DFT results

GaB2P3 (P3m1) | PBEsol | S_298.15 95.16 J/(mol K)
C2HfTa (P-3m1, No. 164) | PET-OMAD-S (machine-learned potential) | S_298.15 88.12 J/(mol K)
rutile GeO2 (P42/mnm) | PBEsol | S_298.15 42.93 J/(mol K); vs measured: standard entropy = 9.5 cal/(mol K) (tetragonal, 298 K)
Ga2PN (P-4m2) | PET-OMAD-S (machine-learned potential) | S_298.15 89.04 J/(mol K)
ordered In0.5Al0.5As0.5Sb0.5 (P3m1, No. 156) | PBEsol | S_298.15 72.90 J/(mol K)
C2K2Pd (P-3m1, No. 164) | PBEsol | S_298.15 165.15 J/(mol K)
LiI (P63mc) | PET-OMAD-S (machine-learned potential) | S_298.15 85.16 J/(mol K); vs measured: LiI (Fm-3m): standard entropy = 86.78 J/(mol K) (298.15 K)
Ta2MoN3 (P-6m2) | PBEsol | S_298.15 108.06 J/(mol K)